Calculated properties

## FeV3(PO4)6 (R3, No. 146)
r2SCAN+U results
average volume per atom: 12.6 Å3/atom

## KBiCuCl6 (C2, No. 5)
r2SCAN+U+rVV10 results
net magnetic moment μ: 0.11 Bohr magnetons per atom